Computed values

[r2SCAN meta-GGA] orthorhombic RhCoGe2 in #31: unit cell volume = 113.4 Å³, number of formula units Z = 2
[DFT (PBE)] orthorhombic Li2HSeCl in #74: volume of the conventional unit cell (Z = 4) = 418.3 Å³